DFT results

compound & symmetry & system & theory & remark & result \\
\hline
Li8TaNb7O24 & R3 & Li on Ta's site & hybrid DFT (HSE06) & - & transition level above valence band (+1/0) 1.67 eV; transition level below conduction band (+1/0) 3.45 eV; transition level above valence band (0/-1) 1.88 eV; transition level below conduction band (0/-1) 3.25 eV \\
bilayer ruthenate Ca$_{3}$Ru$_{2}$O$_{7}$ & - & - & PBEsol+DMFT at 600 K & - & magnetic ions' share of the states at the poorer edge of the gap by DMFT, taken as 0 if there is no gap or a wide band sets it 0.00 % \\
RbKAuSb & Pmmn, orthorhombic & (010) facet & r2SCAN+rVV10 & - & surface ionization energy 1.94 eV \\
Sr$_{4}$FeOsO$_{8}$ & Cmmm, orthorhombic & - & r2SCAN+U & - & sizes of spin moments (with spin-orbit coupling, Fe) 3.93 μB; sizes of spin moments (with spin-orbit coupling, Os) 1.23 μB \\
SrOs$_{2}$P$_{2}$ & I4/mmm, tetragonal & - & DFT (r2SCAN) & without LO-TO splitting & highest zone-center phonon 407 cm⁻¹ \\
ZrIrIn2 & Cmcm & - & DFT (r2SCAN) & - & interband ε2 (0.5 eV) 42; interband ε2 (0.75 eV) 34; interband ε2 (1 eV) 36; interband ε2 (1.25 eV) 30; interband ε2 (1.5 eV) 35; interband ε2 (2 eV) 26 \\
KNaRuCl$_{6}$ & P$\bar{3}$1c, trigonal & - & r2SCAN+rVV10 & - & distance to the next valence band of its spin 0.00 eV \\
Pb$_{3}$ZrTi$_{2}$O$_{9}$ & Cm, monoclinic & - & DFT (r2SCAN) & signs depend on the cell's orientation & Pockels coefficient (r13) -27.9 pm/V; Pockels coefficient (r62) -23.1 pm/V; Pockels coefficient (r33) 20.1 pm/V; Pockels coefficient (r53) -17.5 pm/V; Pockels coefficient (r11) -17.4 pm/V; Pockels coefficient (r42) 12.9 pm/V \\
film of tetragonal Ba$_{2}$ZnN$_{2}$ (001) on tetragonal ZnSiAs$_{2}$ (101) & - & - & r2SCAN+rVV10 & - & work of separation 0.89 J/m²; shortest distance across 1.91 Å; interface dipole -3.06 eV \\
NbRh & Pmma & (110) surface, 6.5 Å film & DFT-PBEsol & - & density of states within about 0.2 eV of the Fermi level 1.045 states/eV per atom \\
Sr$_{2}$MgPt$_{3}$Zn$_{4}$ & P$\bar{4}$m2, tetragonal & - & DFT (r2SCAN) & - & mean Bader charge (Sr) 1.40 e; mean Bader charge (Mg) 1.48 e; mean Bader charge (Pt) -1.45 e; mean Bader charge (Zn) 0.02 e \\
ScGeSb$_{3}$Te$_{7}$ & P3m1, trigonal & neutral Ge$_\text{Te}$ defect (site 2 of 7), 36 atoms per supercell & DFT (LDA) & - & net spin moment of the cell 0.034 μB; largest spin moment on one atom 0.004 μB \\
Ca$_{2}$GaRuO$_{6}$ & P2$_{1}$/c, monoclinic & - & DFT (r2SCAN) & - & gap slope with pressure -3.6 meV/GPa; theoretical gap slope with log volume 0.66 eV; theoretical least direct gap slope with log volume 0.84 eV; log moment slope with log volume 0.12; hydrostatic bulk modulus 183 GPa \\
Ti$_{17}$CrAl$_{6}$ & Amm2, orthorhombic & - & DFT (r2SCAN) & - & theoretical band gap 0.00 eV \\
Sr$_{3}$In$_{4}$O$_{9}$ & R32, rhombohedral & - & LAK & doubtful: it includes the strain energy of another functional's geometry & formation energy -2.35 eV per atom \\
ZnGaPS & R3m & - & r2SCAN shifted to the HSE06 gap & - & refractive index at long wavelengths 2.63; electronic permittivity 6.93; refractive index at 589 nm 2.81; birefringence at long wavelengths 0.043; birefringence at 589 nm 0.064; Abbe number 12 \\
Ba$_{4}$Sb$_{4}$Se$_{11}$ & Pnnm, orthorhombic & - & r2SCAN+rVV10 & - & electrons per atom (filled shells, Ba 5p) 6.0; band centre from the valence band top (filled shells, Ba 5p) -12.70 eV; electrons per atom (filled shells, Sb 5s) 1.8; band centre from the valence band top (filled shells, Sb 5s) -8.52 eV; electrons per atom (filled shells, Sb 5p) 2.6; electrons per atom (filled shells, Se 4p) 4.8 \\
ordered GaP$_{0.5}$Sb$_{0.5}$ & C2/m, monoclinic & - & HSE12s & - & volume 20.0 Å³ per atom \\
Lu2WRu6Sn3 & Immm & (010) surface & DFT (r2SCAN) & - & work function 3.88 eV \\
Pr$_{7}$O$_{8}$Te$_{2}$ & I4mm, tetragonal & - & r2SCAN+D4 & 4f moments left out; the magnetic order is undecided & largest atomic moment 0.05 μB; magnetisation 0.02 T; size of the spin polarisation at Fermi level 26 % \\
film of pyrite-type RuTe$_{2}$ (110) on cubic AlP (110) & - & - & r2SCAN+rVV10 & - & work of separation 1.21 J/m²; shortest distance across 2.50 Å; interface dipole -0.48 eV \\
rhombohedral MgPSe$_{3}$ (0001) deposited on hexagonal ZnO (0001)A & - & - & r2SCAN+rVV10 with HSE06 band edges & - & valence offset (film less substrate) 1.30 eV; conduction offset (film less substrate) 1.78 eV \\
ZnTe (110) contacted by ZrN & - & - & r2SCAN with HSE06 band edges & this method failed a lab check: a barrier's change between two contacts on one III–V crystal; this method failed a lab check: a barrier's change between two nitrides or other such compounds on Si or Ge & electron barrier 1.08 eV; hole barrier 0.874 eV \\
Al$_{5}$MoRh$_{4}$ & P4/mmm, tetragonal & with the lattice vectors of Ti$_{5}$MoRh$_{4}$ & PBEsol+DMFT & - & largest lasting moment of a d shell in the paramagnet 0.647 μB; largest instantaneous moment of a d shell 1.907 μB; mass enhancement of the quasiparticles 1.359 \\